First-principles data

hexagonal NiCuAl (space group P6$_{3}$/mmc)
functional: r2SCAN
mean imaginary dielectric constant ε₂ due to interband transitions at wavelengths of 800 to 2500 nm: 11

monoclinic hafnia, Ti–Ba defect pair (TiHf–BaHf)
functional: HSE06
metastable charge-state transition level (-1/-2) referenced to the VBM: 1.56 eV
metastable charge-state transition level (-1/-2) under the CBM: 4.13 eV

monoclinic TaSbO$_{5}$ (space group C2/c), holes
functional: HSE06 with spin–orbit coupling
Seebeck coefficient α for a doping density of 1e+18/cm³ at 600 K: 683 μV K⁻¹
Seebeck coefficient α for a doping density of 1e+19/cm³ at 600 K: 485 μV K⁻¹
Seebeck coefficient α for a doping density of 1e+20/cm³ at 600 K: 292 μV K⁻¹
Seebeck coefficient α for a doping density of 1e+21/cm³ at 600 K: 132 μV K⁻¹

boron trioxide-II
functional: r2SCAN
remark: without LO-TO splitting
highest phonon wavenumber at q = 0 (without LO–TO splitting): 1257 cm⁻¹

tetragonal NaCu$_{2}$CmF$_{8}$ (space group I422)
functional: r2SCAN
Cu magnetic moment: -0.76 μB
μ$_{Cm}$: 6.44 μB
F magnetic moment: -0.05 μB

tetragonal V$_{3}$Mo$_{2}$Pd (space group P4/mmm)
functional: r2SCAN
net magnetic moment μ: 0.00 Bohr magnetons per atom

monoclinic Na$_{2}$CrF$_{4}$ (space group P2$_{1}$/c)
functional: r²SCAN+U
electron effective mass along a direction 17° from [101]: 0.76 m₀
electron effective mass along [010]: 0.94 m₀
electron effective mass along a direction 11° from [10$\bar{1}$]: 1.1 m₀

CaO (space group P63/mmc)
functional: vdW-DF2
frequency of the lowest Γ-point optical mode (negative values denote imaginary frequencies): 196.3 cm⁻¹

Ca (001)–Ti$_{2}$N (111) (anti-rutile structure) interface
functional: r²SCAN+rVV10
work of interfacial separation per unit area: 1.33 J m-2
metal–substrate work of adhesion W$_{a}$ (not exceeding 2σ_metal): 1.10 J m-2
contact angle (CA): 0 °
equilibrium interface separation d$_{eq}$: 2.50 Å

monoclinic K$_{2}$Sn$_{2}$S$_{5}$ (space group C2/c)
functional: r2SCAN
theoretical E$_{gap}$: 1.82 eV
lab value: band gap = 2.36 eV (monoclinic)

rhombohedral CdIn$_{4}$P$_{4}$Se (space group R3m), +3.6% shear strain between [1-100] and [11-20]
functional: HSE06
frequency of the lowest Γ-point optical mode (negative values denote imaginary frequencies): 34.07 cm⁻¹

CdS (0001)–WN interface
functional: r2SCAN
specific interface energy γ$_{i}$: -0.67 J m-2

hexagonal Mn$_{2}$ZnC (space group P6$_{3}$/mmc)
functional: r2SCAN
absolute value of eQV_zz/h at the zinc nucleus: 20.0 MHz
highest nuclear quadrupole resonance frequency of zinc: 6.01 MHz
electric field gradient (EFG) V$_{zz}$ at carbon nuclei: 0.42 ×10²¹ V/m²
EFG asymmetry parameter η at the C site: 0.00

CuGa5Te8 (space group P-42m)
functional: r²SCAN+rVV10 shifted to the HSE06 gap
theoretical E$_{onset}$ − E$_{g}$: 0.21 eV
absorption threshold for vertical transitions at α = 10 μm⁻¹: 1.99 eV
α$_{dir}$(589 nm): 10 per μm
η$_{max}$ of an ideal 0.5 μm thick solar cell (direct transitions only): 25.6 %

tetragonal ScMgCu$_{2}$ (space group P4/mmm)
functional: r2SCAN
imaginary dielectric function ε$_{2}$ (interband only) at 0.5 eV: 56
imaginary dielectric function ε$_{2}$ (interband only) at 0.75 eV: 34
imaginary dielectric function ε$_{2}$ (interband only) at 1 eV: 15
imaginary dielectric function ε$_{2}$ (interband only) at 1.25 eV: 14
imaginary dielectric function ε$_{2}$ (interband only) at 1.5 eV: 12
imaginary dielectric function ε$_{2}$ (interband only) at 2 eV: 15

CaRh2Al (space group P4/mmm)
functional: r2SCAN
ħω_p: 5.25 eV
RMS Fermi velocity: 6.74 ×10⁵ m/s
figure of merit ρ$_{0λ}$: 12.8 ×10⁻¹⁶ Ω m²
plasma frequency along the direction where it is lowest: 5.07 eV
largest principal plasma frequency: 5.59 eV
product of bulk resistivity and mean free path (ρ$_{0λ}$) along the optimal axis: 11.2 ×10⁻¹⁶ Ω m²